rhombohedral Mg₆ZnS₇ in No. 166 by PBEsol → volume of the conventional unit cell (hexagonal axes) 719.8 Å³, number of formula units Z 3
SrAg4SnO4 in C2 by MACE-MPA-0 (machine-learned potential) → unit-cell volume (Z = 2) 370.9 Å³
Y2Ga2AlN5 in I4mm by PBE → unit-cell volume (20 atoms) 239.7 Å³, volume per atom 11.99 Å³
CdI2-type ZrSe₂ by PBEsol → unit-cell volume (3 atoms) 74.07 Å³
cubic MgMnCr₄Se₈ in No. 216 by MACE-MPA-0 (machine-learned potential) → unit-cell volume 1237 Å³, number of atoms in the cell 56
orthorhombic SiP in Cmc21 by PBE → unit-cell volume 1137 Å³, number of formula units Z 24
2H-WSe₂ by GFN1-xTB (tight binding) → cell volume V (6 atoms) 113.1 Å³, volume per atom 18.85 Å³
hexagonal Sc₆NiTe₂ in No. 189 by PBE → unit cell volume 196.2 Å³, number of atoms in the cell 9
tetragonal Zr₂TiNi in No. 123 by LDA → unit cell volume (4 atoms) 68.05 Å³
W2Ru3Al in P4/mmm by mBEEF → volume of the conventional unit cell (6 atoms) 83.68 Å³
rhombohedral SmOF by r2SCAN → conventional cell volume (hexagonal axes, 18 atoms) 255.2 Å³, volume per atom 14.18 Å³
Th3Si2 in P4/mbm by rev-vdW-DF2 → cell volume V 253.4 Å³, number of formula units Z 2, volume per atom 25.34 Å³
rhombohedral Bi₂Te₂Se in No. 166 by PBE+D4 → cell volume V (hexagonal axes) 475.1 Å³, number of formula units Z 3, volume per atom 31.67 Å³
rhombohedral CoAgAl₅ in No. 160 by PBEsol → cell volume (hexagonal axes) 314.8 Å³, number of formula units Z 3
hexagonal MnAs₂O₆ in No. 193 by r2SCAN → unit-cell volume 191.2 Å³, number of formula units Z 2, volume per atom 10.62 Å³
HfTi2Te in P4/mmm by r2SCAN → volume of the conventional unit cell (Z = 1) 76.56 Å³
cubic Li₆VBr₈ in No. 225 by PET-OMat-S (machine-learned potential) → volume of the conventional unit cell 1337 Å³, number of atoms in the cell 60
SrZnSb3 in C2/m by r2SCAN+rVV10 → volume of the unit cell 1141 Å³, number of formula units Z 8
TiMo8Pt in P4mm by PBE → unit-cell volume 158.2 Å³, number of atoms in the cell 10
tetragonal Mg₂Ni₅ZnB₂ in No. 127 by r2SCAN → unit cell volume (Z = 2) 216.8 Å³
VN in Fm-3m by PBEsol → unit-cell volume 67.57 Å³, number of atoms in the cell 8
orthorhombic CdZn₄SeTe₄ in No. 44 by HSE06 → volume of the conventional unit cell 579.0 Å³, number of formula units Z 2
monoclinic SiGe in No. 15 by HSEsol → unit cell volume 335.9 Å³, number of formula units Z 8
orthorhombic YPtCrO₅ in No. 19 by r2SCAN+U → cell volume (32 atoms) 352.3 Å³
hexagonal CdO in No. 194 by HSE12s → cell volume V (Z = 2) 61.27 Å³
Cd5Hg3S8 in P3m1 by r2SCAN → unit-cell volume 411.8 Å³, number of formula units Z 1, volume per atom 25.74 Å³
tetragonal WSe₃ in No. 129 by GFN1-xTB (tight binding) → cell volume (8 atoms) 251.0 Å³
orthorhombic VWSi₄ in No. 65 by PET-OMAD-S (machine-learned potential) → cell volume 155.8 Å³, number of formula units Z 2
monoclinic Pt₂O₃F₂ in No. 12 by r2SCAN → cell volume V (28 atoms) 331.8 Å³
monoclinic MnV₃O₉ in No. 15 by r2SCAN+U → volume of the unit cell 781.6 Å³, number of formula units Z 4, volume per atom 15.03 Å³
tetragonal ordered In₀.₂₅Al₀.₇₅Sb in No. 121 by PBEsol → volume of the unit cell 486.3 Å³, number of atoms in the cell 16, volume per atom 30.39 Å³
MgGa2SiN4 in Pmn21 by PBE → unit cell volume 180.6 Å³, number of atoms in the cell 16